Calculations on Na₃LiMg₄Al₂P₆O₂₄ (space group Cc) (element: Mg) with a learned potential, harmonic, on a structure that the potential relaxed and DFT didn't yield an ω_upper/ω_lower of the lowest phonon gap (MLIP, 1 if none) of 1.01, a zero-point energy from a machine-learned potential of 93.3 meV/atom, a vibrational entropy at 298 K from a machine-learning potential of 556 J/(mol K), a Mg-projected average phonon frequency ⟨ω⟩ (ML potential) of 290 cm⁻¹ and a one-dimensional root-mean-square displacement of magnesium at 298 K (MLIP) of 0.117 Å.

With DFT (r2SCAN), we obtain for Rh₃PtSn (space group P1̄) a formation energy relative to the convex hull of 56 meV/atom, a crystal binding energy relative to isolated atoms of 5.27 eV per atom, a density of states at the Fermi level of 0.95 per eV per atom, an unenhanced Sommerfeld coefficient γ of 11.15 mJ/(mol K²), a mass density of 13.6 g/cm^3 and a SOC-corrected formation energy of -0.211 eV per atom.

Calculations on ScNiPtGa (space group P3̄m1) with DFT (r2SCAN) yield a formation energy relative to the convex hull of 47 meV/atom, a crystal binding energy relative to isolated atoms of 5.14 eV per atom, a density of states at the Fermi level of 0.58 per eV per atom, an unenhanced Sommerfeld coefficient γ of 5.44 mJ/(mol K²), a mass density of 9.73 g/cm^3 and a SOC-corrected formation energy of -0.830 eV per atom.

With PBEsol+DMFT, we obtain for MoRh6Sn (space group P4/mmm) an electronic heat capacity coefficient of 12.960 mJ/(mol K²).